Simulation summary

compound & symmetry & theory & result \\
\hline
SmRu2Ge2 & I4/mmm & PET-OMat-S (machine-learned potential) & unit cell volume (10 atoms) 183.2 Å³; volume per atom 18.32 Å³ \\
Rh3Sn & I4/mmm & DFT-PBEsol & unit cell volume (8 atoms) 119.0 Å³ \\